Crystal  Space group  Method  Net magnetic moment per formula unit [μB]
Si₇Se₂  I4̄m2, #119  r2SCAN+rVV10  0.00